DFT results

α-Co$_2$P$_2$O$_7$ by r2SCAN+U (remark: without LO-TO splitting) -> highest-frequency Γ mode without LO–TO splitting 1225 1/cm